DFT results

C12H18N4O6U (#2) / r2SCAN+rVV10 / energy above hull 161 meV/atom / cohesive energy 4.87 eV/atom / density 2.37 g/cm³ / formation energy with spin-orbit coupling -0.557 eV/atom